| formula | space group | functional | result |
|---|---|---|---|
| In4NPSbAs | I-4 | PBEsol+D3(BJ) | cell volume (Z = 2) 386.9 Å³ |
| baddeleyite (zirconium oxide) | - | DFT-PBEsol | cell volume 139.6 Å³; number of atoms in the cell 12 |
| C42H24N4 | P-1 | r2SCAN+rVV10 | cell volume (70 atoms) 699.3 Å³ |
| RuCuAg | P3m1 | PET-OMat-S (machine-learned potential) | cell volume (Z = 1) 43.39 Å³; volume per atom 14.46 Å³ |
| NiCuZr4 | I422 | hybrid DFT (HSE06) | cell volume 224.2 Å³; number of formula units Z 2; volume per atom 18.69 Å³ |
| C12H9ClN2S | P-1 | r2SCAN+rVV10 | cell volume 534.0 Å³; number of atoms in the cell 50 |
| Sc2O3 (scandium(III) oxide) | R-3 | hybrid DFT (HSE06) | cell volume (hexagonal axes) 368.3 Å³; number of formula units Z 6 |
| AcN | Fm-3m | hybrid DFT (HSE06) | cell volume (8 atoms) 167.5 Å³ |
| AuSiAs | R3m | PET-MAD-S 1.6+D3(BJ) (machine-learned potential) | cell volume (hexagonal axes, Z = 3) 202.4 Å³ |
| TiZr2HfN4 | P4/mmm | PET-OMat-S (machine-learned potential) | cell volume 91.86 Å³; number of atoms in the cell 8 |
| Bi3Ba5 | P63/mcm | DFT (r2SCAN) | cell volume (Z = 2) 723.7 Å³ |
| BiCo2Mn | Immm | hybrid DFT (HSE06) | cell volume (8 atoms) 120.8 Å³ |
| Mn2Sr3O8 | R-3m | DFT-PBEsol | cell volume (hexagonal axes) 526.4 Å³; number of atoms in the cell 39 |
| Pd5Eu | Cmmm | DFT-PBEsol | cell volume 212.0 Å³; number of atoms in the cell 12; volume per atom 17.66 Å³ |
| AlPO4 (aluminum orthophosphate) | I-4 | r2SCAN+rVV10 | cell volume 177.1 Å³; number of formula units Z 2 |
| TiMnIrRu | P4/nmm | PET-OMat-S (machine-learned potential) | cell volume (8 atoms) 115.2 Å³ |
| argutite (germanium oxide) | - | DFT (LDA) | cell volume 54.72 Å³; number of atoms in the cell 6 |
| Al3PdY4 | Pmm2 | DFT (r2SCAN) | cell volume 194.1 Å³; number of formula units Z 1 |
| ReHgCl6 | R3 | r2SCAN+rVV10 | cell volume (hexagonal axes) 617.0 Å³; number of atoms in the cell 24 |
| AlSb2GaN4 | I-4 | DFT (r2SCAN) | cell volume 230.1 Å³; number of formula units Z 2 |
| rocksalt zirconium monosulfide | - | MACE-MPA-0 (machine-learned potential) | cell volume 143.6 Å³; number of atoms in the cell 8 |
| WCo2 | Fd-3m | DFT-PBEsol | cell volume 279.0 Å³; number of formula units Z 8 |
| BaMnCO3F2 | P63/m | r2SCAN+U | cell volume (16 atoms) 206.2 Å³; volume per atom 12.89 Å³ |
| In3PAs2 | I-4m2 | GFN1-xTB (tight binding) | cell volume 330.3 Å³; number of formula units Z 2; volume per atom 27.53 Å³ |